r2SCAN+U gives Cd3Mn2O5 in No. 12 a magnetic moment per formula unit of 0.00 μB.